First-principles data

Crystal	Space group	Case	Theory	Result
half-Heusler NiHfSi	-	temperature: 300	hybrid DFT (HSE06)	lattice contribution to the thermal conductivity at 300 K, maximum over all directions (Boltzmann transport, HSE06) 36.78 W/m·K; mean phonon thermal conductivity κ$_{ph}$ at 300 K for isotopically pure material (Boltzmann transport, HSE06) 37.31 W/m·K; four-phonon scattering fraction for heat-carrying phonons at 300 K (BTE, HSE06) 3.4 %; Λ at κ$_{cum}$/κ$_{L}$ = 0.5 (HSE06 phonon BTE, 300 K) 595.9 nm; lattice thermal conductivity κ$_{a}$ at 300 K (Boltzmann transport, HSE06 hybrid functional) 36.78 W/m·K; lattice thermal conductivity κ$_{b}$ at 300 K from HSE06 BTE calculations 36.78 W/m·K
sulvanite-type Cu3TaS4	P-43m	temperature: 300	hybrid DFT (HSE06)	lattice contribution to the thermal conductivity at 300 K, maximum over all directions (Boltzmann transport, HSE06) 4.75 W/m·K; mean phonon thermal conductivity κ$_{ph}$ at 300 K for isotopically pure material (Boltzmann transport, HSE06) 4.78 W/m·K; four-phonon scattering fraction for heat-carrying phonons at 300 K (BTE, HSE06) 14.2 %; Λ at κ$_{cum}$/κ$_{L}$ = 0.5 (HSE06 phonon BTE, 300 K) 129.4 nm; lattice thermal conductivity κ$_{a}$ at 300 K (Boltzmann transport, HSE06 hybrid functional) 4.75 W/m·K; lattice thermal conductivity κ$_{b}$ at 300 K from HSE06 BTE calculations 4.75 W/m·K
tetragonal ZnBeSi$_{2}$As$_{4}$	No. 121	-	hybrid DFT (HSE06)	lattice contribution to the thermal conductivity at 300 K, maximum over all directions (Boltzmann transport, HSE06) 45.58 W/m·K; increase in lattice thermal conductivity on isotopic purification at 300 K (HSE06) 5.6 %
alpha-Al$_{2}$O$_{3}$	-	-	hybrid DFT (HSE06)	lattice contribution to the thermal conductivity at 300 K, maximum over all directions (Boltzmann transport, HSE06) 38.11 W/m·K
trigonal Sr$_{3}$Ga$_{3}$Ge$_{2}$TaO$_{14}$	No. 150	-	hybrid DFT (HSE06)	lattice contribution to the thermal conductivity at 300 K, maximum over all directions (Boltzmann transport, HSE06) 1.93 W/m·K